Calculated properties

compound; symmetry; system; functional; remark; result; measured
BaMoF6; P-1; -; r²SCAN+U; -; "me* at 6° from the (100) plane normal 8.2 m_0; effective electron mass along a direction 18° from [010] 11 m_0; me* (22° from c*) 35 m_0"; -
1L WSSe (Se side down)/TiTe2; -; -; r²SCAN+rVV10; -; "work of adhesion W_adh for rigid separation 0.276 J/m^2; interfacial separation d_int 3.65 Å; WF of the contact 5.03 eV; vacuum level with the sheet relative to that without it 0.595 eV"; -
Pt2ScCa2; C2/c, No. 15; -; r2SCAN meta-GGA; -; "R at λ = 450 nm 37 %; R at λ = 550 nm 52 %; R at λ = 633 nm 59 %; R at λ = 650 nm 59 %"; -
LaSr2F8; Immm, No. 71; -; r2SCAN meta-GGA; -; B0 74 GPa; -
Zn9Ni2Y3; Immm, No. 71; double counting: fixed, bands: r2scan, kelvin: 600; r²SCAN+DMFT at 600 K with a fixed double counting; -; magnetic-ion contribution to the states at the poorer edge of the DMFT gap (0 if there is no gap or a wide band sets it) 0.00 %; -
Mo4N3H; P6_3/mmc, No. 194; -; DFT (PBEsol); -; ΔHf -0.4 eV atom⁻¹; -
Al2ZnTa; I4/mmm, No. 139; -; DFT (PBEsol); -; "softest optical mode frequency at q = 0 (negative if unstable) 92.97 1/cm; phonon-limited basal-plane resistivity at 300 K 16.91 μΩ cm; phonon-limited electrical resistivity ρc at 300 K 17.51 μΩ cm; electron-phonon coupling strength λ 0.244; electronic mean free path at T = 300 K 9.773 nm"; -
Al3SbTe3; P-3m1; -; HSE06 hybrid DFT; -; "theoretical min. direct gap 1.81 eV; theoretical electronic band gap Eg with SOC included 1.57 eV"; -
Ga5C3N; P6_3mc, No. 186; -; DFT (PBEsol); without LO-TO splitting; top zone-centre optical mode 694 1/cm; -
Co2FeW; P4/mmm, No. 123; -; r2SCAN meta-GGA; -; "R at λ = 450 nm 61 %; R at λ = 550 nm 66 %; R at λ = 633 nm 66 %; R at λ = 650 nm 66 %"; -
Mn2SiO4; Pnma; -; r²SCAN+U; -; "Néel temperature TN 47 K; molecular-field ordering temperature 76 K; Curie–Weiss temperature -117 K"; Néel temperature = 50 K (orthorhombic), Curie-Weiss temperature = -163 K (orthorhombic)
film of Pt(100) on VB2(10-11); -; -; r²SCAN+rVV10; -; "separation work 4.34 J/m^2; minimum atom–atom distance between film and substrate 2.04 Å; contact potential 1.08 eV"; -
FeIn3Ti2O10; P21; -; r²SCAN+U; -; "average volume of iron atoms by Bader partitioning 7.7 Å^3; average volume of indium atoms by Bader partitioning 12.0 Å^3; average volume of titanium atoms by Bader partitioning 6.8 Å^3; average volume of oxygen atoms by Bader partitioning 12.5 Å^3"; -
Mg5BaAs4; P-3m1, No. 164; hole self-trapping; r2SCAN meta-GGA; no self-trapped carrier was found; polaron self-trapping energy 0.00 eV; -
ZrPd2; I4/mmm; (103) surface; r2SCAN meta-GGA; -; work function 4.0 eV; -
Co9Ta2Ti; P4/mmm, No. 123; double counting: fixed, bands: r2scan, kelvin: 600; r²SCAN+DMFT at 600 K with a fixed double counting, paramagnetic; -; "DMFT gap in the paramagnetic phase 0.0 eV; m*/m_DFT from DMFT 1.42; maximum persistent local magnetic moment along one axis in the paramagnetic state (DMFT) 0.19 μB; maximum instantaneous local moment along a single axis (DMFT) 1.58 μB"; -
Bi8S3; R-3m, No. 166; -; r²SCAN+rVV10; -; "real part ε1 of the complex permittivity for 633 nm light 17; absorptive part ε2 of the complex permittivity for 633 nm light 23"; -
cubic K2Mn2S3O12; -; -; r²SCAN+U; -; splitting between the top valence band and the next same-spin band 0.00 eV; -
TiRb2F5; P4/mmm, No. 123; -; DFT (PBEsol); -; ΔHf -3.1 eV atom⁻¹; -
zincblende BeSe; F-43m, No. 216; vacancy on the Se sublattice; r²SCAN with HSE06 band edges; -; "number of singly occupied orbitals in the +2 charge state 0.00; number of singly occupied orbitals in the +1 charge state 1; number of singly occupied orbitals in the 0 charge state 0.00"; -
MoNi3/AlGaN2(000-1) stack; -; -; r²SCAN with HSE06 band edges; this method failed its lab check; "electron injection barrier 2.39 eV; hole injection barrier 1.79 eV"; -
ordered RaZn2As0.5P1.5; Amm2, No. 38; -; r2SCAN meta-GGA; doubtful: the gap is so narrow that the bands may be inverted; average electron effective mass 0.26 m_0; -
UK2Cl8; C2/m, No. 12; -; r²SCAN+rVV10 shifted to the HSE06 gap; -; "theoretical excess of the optical onset over the energy gap 0.40 eV; optical absorption edge at 10 μm⁻¹ (direct transitions only) 1.96 eV; direct contribution to the absorption coefficient at 589 nm 14 per μm; limiting efficiency of a 0.5-micrometre-thick solar cell based on the direct absorption spectrum 21.3 %"; -
Cu3(TeO3)2Cl2; C2/m; -; r2SCAN meta-GGA; -; "Néel temperature TN 68 K; molecular-field ordering temperature 227 K; Curie–Weiss temperature -198 K; highest magnon speed 24 km/s; velocity of the slowest spin waves 4.2 km/s"; -